MgI2 on HfNCl was studied in HSE06 with r2SCAN's spin-orbit shift, where its calculated band gap of the bottom layer equals 3.37 eV and its calculated band gap of the top layer equals 4.25 eV.
FrNa2BS3 in Pmmn was studied in r2SCAN+rVV10, where its conduction-band effective mass equals 1.70 m_e.